DFT results

crystal & space group & functional & result \\
\hline
C6H8CdClO3P & C2/c & r2SCAN+rVV10 & hole mass (along b) 3.6 m_e; hole mass (at 2° from c) 24 m_e \\
KY(SeO3)2 & Pnma & r²SCAN & hole mass (along a) 1.4 m_e; hole mass (along c) 2.9 m_e; hole mass (along b) 8.0 m_e \\
scheelite-type AsO$_4$Y & - & r²SCAN & hole mass (in the ab plane) 2.9 m_e; hole mass (along c) 8.2 m_e \\
B$_2$Li$_4$MnO$_6$ & Pnnm, no. 58 & r2SCAN+U & hole mass (along c) 1.0 m_e \\
Na$_2$O$_2$Pd & Immm, no. 71 & r²SCAN & hole mass (along a) 1.3 m_e; hole mass (along c) 4.8 m_e; hole mass (along b) 7.6 m_e \\
GeAs2Te4 & Pnma & r2SCAN+rVV10 & hole mass (along b) 0.31 m_e; hole mass (along c) 0.86 m_e; hole mass (along a) 1.1 m_e \\
As$_3$Cd$_3$Ce & Cmcm, no. 63 & r2SCAN+rVV10 & hole mass (along a) 26 m_e \\
BiO$_6$Rb$_2$Y$_2$ & C2/m, no. 12 & r²SCAN & hole mass (along b) 3.5 m_e; hole mass (at 4° from a) 4.8 m_e; hole mass (at 4° from the normal to the ab plane) 28 m_e \\
Zn3Cr4(PO4)6 & P-1 & r2SCAN+U & hole mass (along a) 2.4 m_e \\
CsHgNdTe$_3$ & Cmcm, no. 63 & r2SCAN+rVV10 & hole mass (along a) 0.19 m_e; hole mass (along c) 1.2 m_e; hole mass (along b) 1.8 m_e \\
MnNa$_2$O$_4$Zn & P2/m, no. 10 & r2SCAN+U & hole mass (along b) 0.74 m_e; hole mass (along a) 2.0 m_e \\
Tl3Ce2YS6 & C2/m & r2SCAN+rVV10 & hole mass (along b) 34 m_e; hole mass (at 2° from a) 35 m_e \\